r2SCAN meta-GGA run on Ni13Pt2 (P-1) finished: magnetization M = 0.7 μB per atom
GW (G0W0 from r2SCAN) run on ordered Sc0.5Al0.5N (P3m1), uniaxial [11-20] strain of -0.75% finished: theoretical Eg (direct) = 4.672 eV